DFT results

Within r2SCAN meta-GGA, ZnAl2S4 (I-4) (at 600 K) is found to have a lattice heat conductivity of 6.4 W/m·K, a κ_lat without phonon-isotope scattering of 6.5 W/m·K, a κph with boundary scattering for 100 nm grains of 3.5 W/m·K, a phononic thermal diffusivity of 3.4 mm²/s, a constant-volume heat capacity of 1.90 MJ/(m³ K) and a heat-capacity-weighted anharmonic linewidth (% of frequency) of 1.9. Within r2SCAN meta-GGA, Sc4Rh2PtIn (R-3m) is found to have a nearest-neighbour bond length d(Sc–Pt) of 2.74 angstrom, a nearest-neighbour bond length d(Sc–Rh) of 2.80 angstrom and a nearest-neighbour bond length d(Sc–In) of 2.92 angstrom. Within r2SCAN meta-GGA, Ti3C (Immm) is found to have a N(EF) of 0.90 per eV per atom. Ag2AuZnGa (P2_1/m) was studied in r2SCAN meta-GGA, where its volume per atom equals 16.4 Å^3/atom. Zr2NiS4 (Cm) was studied in SG4 (remark: doubtful: the gap is so narrow that the bands may be crossed or inverted), where its calculated minimum direct band gap equals 0.064 eV. Within r2SCAN meta-GGA, VMnIr6 (P4/mmm) is found to have a reflectivity at 450 nm of 68 %, a reflectivity at 550 nm of 68 %, a reflectivity at 633 nm of 67 % and a reflectivity at 650 nm of 67 %. The (131) surface of TaW2B (Cmcm) was studied in r2SCAN meta-GGA, where its work function equals 4.51 eV. Fr4SeCl2 (Cmmm) was studied in r2SCAN+rVV10, where its bulk elastic modulus equals 7 GPa. Within HSE06 hybrid DFT, AcPa2O6 (P-3m1) is found to have a calculated single-spin-channel band gap of 5.45 eV. the WMo2O6(0 0 1) surface (P4_2/mnm) (top layer Mo, then 2 O) was studied in r2SCAN+U, where its site-projected magnetic moment of the outermost Mo atoms equals 1.47 μB. Within r2SCAN meta-GGA, the (001) surface of Sc3CoC4 (Immm) (ending in Sc over 2 C) is found to have a work function of 1.99 eV. Valence-band holes in MgSc2O4 (Fd-3m) was studied in HSE06 + spin-orbit coupling, where its absolute Seebeck coefficient S(T = 300 K) at doping level N = 1e+18 cm⁻³ equals 730 μV K⁻¹, its absolute Seebeck coefficient S(T = 300 K) at doping level N = 1e+19 cm⁻³ equals 532 μV K⁻¹, its absolute Seebeck coefficient S(T = 300 K) at doping level N = 1e+20 cm⁻³ equals 337 μV K⁻¹ and its absolute Seebeck coefficient S(T = 300 K) at doping level N = 1e+21 cm⁻³ equals 161 μV K⁻¹. the interface of Al0.5625Ga0.4375As with In0.25Ga0.75As, (001) orientation, at the in-plane lattice constant of GaAs was studied in HSE06 + spin-orbit coupling, where its ΔEc (In0.25Ga0.75As relative to Al0.5625Ga0.4375As) equals -0.579 eV, its ΔEv (Al0.5625Ga0.4375As relative to In0.25Ga0.75As) equals -0.427 eV, its calculated Eg(Al0.5625Ga0.4375As) equals 1.956 eV and its calculated Eg(In0.25Ga0.75As) equals 0.950 eV. CdNi2Br6 (P-31m) was studied in PBEsol+DMFT, where its maximum long-time d-shell magnetic moment in the paramagnetic phase equals 1.878 μB and its maximum equal-time d-shell moment equals 1.911 μB. Within r2SCAN meta-GGA, Zr6SnSb2 (P-62m) is found to have a per-atom electron population of the occupied Sb(5s) states of 1.5, a barycentre of the filled part of the Sb 5s band referenced to the Fermi energy of -10.46 eV, a per-atom electron population of the occupied Sb(5p) states of 3.7 and a barycentre of the filled part of the Sb 5p band referenced to the Fermi energy of -3.84 eV. Within PET-OMat-S (machine-learned potential), PtSi4C4Sn (P3m1) is found to have an elastic stiffness coefficient c44 of 29.75 GPa and a VRH Poisson's ratio of 0.320. Within PET-OMat-S (machine-learned potential), MgIr3 (Imm2) is found to have a lowest q = 0 optical phonon frequency ν_opt (minus sign if imaginary) of 125.2 cm^-1. Within r2SCAN meta-GGA, LaIrO4 (P21/c) is found to have a d ln μ/d ln V of the magnetic moment μ of 0.20 and a bulk modulus −V(∂P/∂V) of 141 GPa. Within r2SCAN meta-GGA, Sr2B5O9(OH)·H2O (P1) (remark: signs depend on the cell's orientation) is found to have a piezo coefficient d31 of 0.6 pC/N, a piezo coefficient d32 of 0.5 pC/N, a piezo coefficient d33 of -1.4 pC/N, a piezo coefficient d34 of -0.3 pC/N, a piezo coefficient d35 of 5.4 pC/N and a piezo coefficient d36 of 0.8 pC/N. La2Cu2AsO2Se (P4mm) was studied in r2SCAN meta-GGA, where its Se 4p contribution to N(EF) in states per eV per Se atom equals 0.18. Within HSE06 hybrid DFT, Ta2Nb2AsP3 (Cm) is found to have an enthalpy of formation of -1.06 eV per atom. Within r2SCAN meta-GGA, Ag12In3Sn (P4/mmm) is found to have a minimum Ag–Ag interatomic distance of 2.96 angstrom, a nearest-neighbour bond length d(Ag–In) of 2.96 angstrom and a nearest-neighbour bond length d(Ag–Sn) of 2.96 angstrom. CuSeO4 (copper(II) selenate) (P2_1/m) was studied in r2SCAN meta-GGA, where its √⟨u_a²⟩ of O at 298 K equals 0.098 angstrom, its root mean square displacement (RMSD) of O along the crystallographic b axis at 298 K equals 0.102 angstrom and its root-mean-square displacement of oxygen along the c axis at 298 K equals 0.107 angstrom. Sr2Ru2NiIrAs4 (C222) ((010)-plane biaxial strain: -1.2%) was studied in r2SCAN+SOC, where its volume per atom equals 19.5 Å^3/atom.